We ran r2SCAN+rVV10 on the mercury neptunium oxide Hg$_2$NpO$_4$ [P$\bar{1}$, triclinic] and found that its volumetric mass density is 10.10 g/cm3, its formation energy ΔE$_{cp}$ relative to the most competing phases is 14 meV per atom and its cohesion energy is 4.37 eV atom⁻¹.

We ran SevenNet-l3i5 (machine-learned potential) on the ruthenium platinum phosphide RuPtP [F$\bar{4}$3m, cubic] and found that its bulk elastic modulus is 231 GPa.

When a cobalt atom occupying an indium lattice site in c-In$_2$O$_3$ (Wyck. 8a, frac. coords. 0 0 0) is calculated with r2SCAN with HSE06 band edges (remark: further charges may be stable), the PL FWHM (300 K, hole capture, initial charge 0) is 0.42 eV.

We ran r2SCAN+rVV10 on the potassium lithium magnesium chloride K$_3$LiMg$_2$Cl$_8$ [P$\bar{3}$m1, trigonal] and found that its NN Mg–Cl separation is 2.27 angstrom, its NN Li–Cl separation is 2.53 angstrom and its NN K–Cl separation is 2.94 angstrom.